1. MgRuCuZn (Pmmm): DFT (r2SCAN) stiffness coefficient c11 189 GPa, stiffness coefficient c12 127 GPa, stiffness coefficient c13 98.3 GPa, stiffness coefficient c22 221 GPa, stiffness coefficient c23 83.4 GPa, stiffness coefficient c33 213 GPa
2. Sc2Al2Ge2C (I4/mmm, No. 139): DFT (r2SCAN) stiffness coefficient c11 202 GPa, stiffness coefficient c12 81.3 GPa, stiffness coefficient c13 47.2 GPa, stiffness coefficient c33 214 GPa, stiffness coefficient c44 58.3 GPa, stiffness coefficient c66 98.9 GPa
3. BaGaSbS4 (P2_1/m, No. 11): r²SCAN+rVV10 stiffness coefficient c46 -1.9 GPa
4. LiErW2O8 (P2/c, No. 13): DFT (r2SCAN) stiffness coefficient c44 27.6 GPa, stiffness coefficient c55 42.7 GPa, stiffness coefficient c66 59.0 GPa, stiffness coefficient c15 -7.0 GPa, stiffness coefficient c25 34.7 GPa, stiffness coefficient c35 -0.7 GPa
5. Na6(PO4)2·H2O (C2/c, No. 15): DFT (r2SCAN) stiffness coefficient c46 0.3 GPa
6. Ti2NiP2 (P6_3/mmc, No. 194): DFT (r2SCAN) stiffness coefficient c11 308 GPa, stiffness coefficient c12 154 GPa, stiffness coefficient c13 109 GPa, stiffness coefficient c33 192 GPa, stiffness coefficient c44 98.8 GPa
7. Sm2ZrS5 (Pnma, No. 62): DFT (r2SCAN) stiffness coefficient c44 54.9 GPa, stiffness coefficient c55 44.3 GPa, stiffness coefficient c66 51.3 GPa
8. Y4N2Te2Se (C2/m, No. 12): DFT (r2SCAN) (remark: elastically unstable) stiffness coefficient c44 -9.4 GPa, stiffness coefficient c55 17.3 GPa, stiffness coefficient c66 48.2 GPa, stiffness coefficient c15 -16.4 GPa, stiffness coefficient c25 -16.4 GPa, stiffness coefficient c35 -4.2 GPa
9. B2 BaSe: r²SCAN+rVV10 stiffness coefficient c11 111 GPa, stiffness coefficient c12 12.3 GPa, stiffness coefficient c44 13.2 GPa
10. Cu2ZnO4 (I4_1/amd, No. 141): DFT (r2SCAN) stiffness coefficient c11 274 GPa, stiffness coefficient c12 69.4 GPa, stiffness coefficient c13 57.5 GPa, stiffness coefficient c33 87.3 GPa, stiffness coefficient c44 33.2 GPa, stiffness coefficient c66 18.6 GPa
11. Y3Pd2Al4 (C2/m, No. 12): DFT (r2SCAN) stiffness coefficient c44 54.2 GPa, stiffness coefficient c55 48.0 GPa, stiffness coefficient c66 47.3 GPa, stiffness coefficient c15 -9.8 GPa, stiffness coefficient c25 -5.6 GPa, stiffness coefficient c35 -17.9 GPa
12. CaIrZnAl (C2/m, No. 12): DFT (r2SCAN) stiffness coefficient c46 -4.7 GPa